| Crystal | Space group | Theory | Result |
|---|---|---|---|
| intermetallic Ba12Pt5Au | C2/m | r2SCAN+rVV10 | Ba–Pt nearest-neighbor distance 3.11 angstrom; Ba–Au nearest-neighbor distance 3.24 angstrom |
| Pd6Cu2Au | Fmmm | DFT (r2SCAN) | Pd–Cu nearest-neighbor distance 2.66 angstrom; smallest palladium–palladium separation d_min 2.69 angstrom; Pd–Au nearest-neighbor distance 2.73 angstrom |